{"formula": "ordered MgTe0.2Se0.8", "sg": "#71", "xc": "MACE-MPA-0 (machine-learned potential)", "unit cell volume (20 atoms) [Å³]": 439.5}
{"formula": "spodiosite-type Ca2CrO4Cl", "xc": "r²SCAN+U", "unit cell volume (32 atoms) [Å³]": 485.4}
{"formula": "Ag5Sn", "sg": "#155", "xc": "AM05", "unit cell volume (hexagonal axes, 18 atoms) [Å³]": 316.0}
{"formula": "Ce4H(NH2)3N4", "sg": "#6", "xc": "PBEsol", "unit cell volume [Å³]": 192.2, "number of formula units Z": 1}
{"formula": "Cr3Si-type Ti3Pt", "xc": "HSE03", "unit cell volume [Å³]": 126.1, "number of atoms in the cell": 8}
{"formula": "HfTi3O8", "sg": "Cmmm", "xc": "WC", "unit cell volume (24 atoms) [Å³]": 260.6}
{"formula": "Ba2AgZn3", "sg": "#69", "xc": "r2SCAN", "unit cell volume [Å³]": 1374, "number of atoms in the cell": 48}
{"formula": "Cd3Se2S", "sg": "Cc", "xc": "PBEsol", "unit cell volume (Z = 4) [Å³]": 646.2, "volume per atom [Å³]": 26.92}
{"formula": "LuScRh2Te2", "sg": "#115", "xc": "SCAN+rVV10", "unit cell volume (Z = 1) [Å³]": 124.4}
{"formula": "K3Ta2AsS11", "sg": "#9", "xc": "optB88-vdW", "unit cell volume (Z = 4) [Å³]": 1677}
{"formula": "Zn3Sb4O6F6", "sg": "I-43m", "xc": "r2SCAN", "unit cell volume [Å³]": 544.5, "number of formula units Z": 2}
{"formula": "Re5Ga", "sg": "#65", "xc": "PBEsol", "unit cell volume (Z = 2) [Å³]": 174.2}
{"formula": "Zr5Sb4", "sg": "#193", "xc": "PBEsol", "unit cell volume (Z = 2) [Å³]": 387.4}
{"formula": "MnPtCoGe", "sg": "F-43m", "xc": "r²SCAN-L", "unit cell volume (16 atoms) [Å³]": 223.0, "volume per atom [Å³]": 13.94}
{"formula": "Cs2Al2As2S", "sg": "C2/m", "xc": "LDA", "unit cell volume [Å³]": 388.1, "number of formula units Z": 2}
{"formula": "ordered Cd0.5Zn0.5Te", "sg": "#156", "xc": "Stillinger-Weber (force field)", "unit cell volume [Å³]": 124.1, "number of atoms in the cell": 4}